{"formula": "β-Ga2O3", "sg": "C2/m", "case": "Be on Ga's site next to Ti on Ga's site", "xc": "HSE06 hybrid DFT", "remark": "the host may rearrange around Be_Ga–Ti_Ga(+2)", "binding energy of the complex (positive = bound) for Be_Ga¹⁺ + Ti_Ga¹⁺ → (Be_Ga-Ti_Ga)²⁺ [eV]": -0.17}
{"formula": "monoclinic HfO2", "sg": "P21/c", "case": "Lu on Hf's site next to S on O's site", "xc": "PBE0", "remark": "Lu_Hf–S_O(+7) may not be converged; S_O(+8) may not be converged; a level of Lu_Hf–S_O may be missing", "binding energy of the complex (positive = bound) for Lu_Hf¹⁻ + S_O⁸⁺ → (Lu_Hf-S_O)⁷⁺ [eV]": 1.90}
{"formula": "zinc-blende GaAs", "sg": "F-43m", "case": "Zn on Ga's site next to interstitial H", "xc": "HSE06 hybrid DFT", "binding energy of the complex (positive = bound) for Zn_Ga¹⁻ + Hᵢ¹⁺ → (Zn_Ga-Hᵢ)⁰ [eV]": 0.74}
{"formula": "ZnTe", "sg": "F4̄3m, #216", "case": "tellurium–zinc divacancy (V_Te–V_Zn)", "xc": "HSE06 hybrid DFT", "remark": "v_Te can rearrange into a lower defect", "binding energy of the complex (positive = bound) for V_Te²⁺ + V_Zn²⁻ → (V_Te-V_Zn)⁰ [eV]": 1.78, "binding energy of the complex (positive = bound) for V_Te⁰ + V_Zn²⁻ → (V_Te-V_Zn)²⁻ [eV]": 0.74}
{"formula": "monoclinic ZrO₂", "case": "defect pair of a substitutional N impurity at the O site and a substitutional Y impurity at the Zr site (N_O–Y_Zr)", "xc": "HSE06 hybrid DFT", "binding energy of the complex (positive = bound) for Fermi energy at mid-gap [eV]": -0.34, "binding energy of the complex (positive = bound) for Fermi energy at the conduction band edge [eV]": -0.34, "binding energy of the complex (positive = bound) for neutral pair from neutral constituents [eV]": 1.77}
{"formula": "hexagonal La₂O₃", "sg": "P3̄m1, #164", "case": "defect pair of a substitutional F impurity at the O site and an O vacancy (F_O–V_O)", "xc": "PBE0", "binding energy of the complex (positive = bound) for F_O¹⁺ + V_O²⁺ → (F_O-V_O)³⁺ [eV]": -0.42, "binding energy of the complex (positive = bound) for F_O¹⁺ + V_O¹⁺ → (F_O-V_O)²⁺ [eV]": -0.28, "binding energy of the complex (positive = bound) for F_O¹⁺ + V_O⁰ → (F_O-V_O)¹⁺ [eV]": -0.18}
{"formula": "wurtzite GaN", "sg": "P6₃mc, #186", "case": "defect pair of a substitutional Mn impurity at the Ga site and a substitutional O impurity at the N site (Mn_Ga–O_N)", "xc": "r2SCAN meta-GGA", "binding energy of the complex (positive = bound) for Mn_Ga¹⁺ + O_N¹⁺ → (Mn_Ga-O_N)²⁺ [eV]": -0.27, "binding energy of the complex (positive = bound) for Mn_Ga⁰ + O_N¹⁺ → (Mn_Ga-O_N)¹⁺ [eV]": 0.35, "binding energy of the complex (positive = bound) for Mn_Ga¹⁻ + O_N¹⁺ → (Mn_Ga-O_N)⁰ [eV]": 0.88}
{"formula": "θ-Al₂O₃", "sg": "C2/m, #12", "case": "defect pair of a substitutional Mg impurity at the Al site and a substitutional Mg impurity at the Al site (Mg_Al–Mg_Al)", "xc": "PBE0", "binding energy of the complex (positive = bound) for Mg_Al⁰ + Mg_Al¹⁺ → (Mg_Al-Mg_Al)¹⁺ [eV]": 0.32, "binding energy of the complex (positive = bound) for Mg_Al⁰ + Mg_Al⁰ → (Mg_Al-Mg_Al)⁰ [eV]": 0.00, "binding energy of the complex (positive = bound) for Mg_Al¹⁻ + Mg_Al⁰ → (Mg_Al-Mg_Al)¹⁻ [eV]": -0.14, "binding energy of the complex (positive = bound) for Mg_Al¹⁻ + Mg_Al¹⁻ → (Mg_Al-Mg_Al)²⁻ [eV]": -0.58}
{"formula": "zinc-blende Si₀.₅Ge₀.₅", "case": "defect pair of a substitutional Sb impurity at the Si site and a substitutional Sn impurity at the Ge site (Sb_Si–Sn_Ge), ordered arrangement of the alloy atoms", "xc": "r2SCAN meta-GGA", "remark": "Sn_Ge(0) can rearrange into a lower defect", "binding energy of the complex (positive = bound) for Sb_Si¹⁺ + Sn_Ge⁰ → (Sb_Si-Sn_Ge)¹⁺ [eV]": 0.01}
{"formula": "B4 ZnO", "case": "defect pair of a substitutional F impurity at the O site and a substitutional Na impurity at the Zn site (F_O–Na_Zn)", "xc": "r2SCAN meta-GGA", "remark": "a level of Na_Zn may be missing", "binding energy of the complex (positive = bound) for F_O¹⁺ + Na_Zn¹⁻ → (F_O-Na_Zn)⁰ [eV]": 0.92}
{"formula": "4H-SiC", "sg": "P63mc", "case": "vacancy of C next to a vacancy of C", "xc": "r2SCAN meta-GGA", "binding energy of the complex (positive = bound) for V_C¹⁻ + V_C¹⁻ → (V_C-V_C)²⁻ [eV]": 1.85}
{"formula": "2H-AlN", "case": "defect pair of a substitutional Ca impurity at the Al site and a substitutional Ge impurity at the Al site (Ca_Al–Ge_Al)", "xc": "HSE06 hybrid DFT", "binding energy of the complex (positive = bound) for Ca_Al¹⁺ + Ge_Al¹⁺ → (Ca_Al-Ge_Al)²⁺ [eV]": -0.14, "binding energy of the complex (positive = bound) for Ca_Al⁰ + Ge_Al¹⁺ → (Ca_Al-Ge_Al)¹⁺ [eV]": 0.22, "binding energy of the complex (positive = bound) for Ca_Al¹⁻ + Ge_Al¹⁺ → (Ca_Al-Ge_Al)⁰ [eV]": 0.59, "binding energy of the complex (positive = bound) for Ca_Al¹⁻ + Ge_Al¹⁻ → (Ca_Al-Ge_Al)²⁻ [eV]": -0.15}
{"formula": "cubic GaP", "case": "defect pair of a substitutional Mg impurity at the Ga site and a P vacancy (Mg_Ga–V_P)", "xc": "HSE06 hybrid DFT", "remark": "v_P(-3) can rearrange into a lower defect; v_P can rearrange into a lower defect; a lower state of v_P(-3) may be missing", "binding energy of the complex (positive = bound) for Fermi energy at the conduction band edge [eV]": -0.01}
{"formula": "diamond-cubic Ge", "sg": "Fd3̄m, #227", "case": "defect pair of a Ga substitutional and interstitial F (Ga_Ge–Fᵢ)", "xc": "HSE06 hybrid DFT", "binding energy of the complex (positive = bound) for Fermi energy at the valence band edge [eV]": 0.71, "binding energy of the complex (positive = bound) for Fermi energy at mid-gap [eV]": 0.20, "binding energy of the complex (positive = bound) for Fermi energy at the conduction band edge [eV]": -0.28, "binding energy of the complex (positive = bound) for neutral pair from neutral constituents [eV]": 0.95}
{"formula": "β-Si₃N₄", "case": "defect pair of a substitutional Hf impurity at the Si site and a Si vacancy (Hf_Si–V_Si)", "xc": "HSE06 hybrid DFT", "remark": "the host may rearrange around Hf_Si–v_Si(-2); Hf_Si–v_Si can rearrange into a lower defect; v_Si can rearrange into a lower defect", "binding energy of the complex (positive = bound) for Hf_Si⁰ + V_Si²⁻ → (Hf_Si-V_Si)²⁻ [eV]": 1.54}
{"formula": "HfZrO4", "sg": "Pc", "case": "Al on Hf's site next to Ga on Hf's site, an ordered alloy", "xc": "HSE06 hybrid DFT", "binding energy of the complex (positive = bound) for Fermi energy at mid-gap [eV]": 0.14}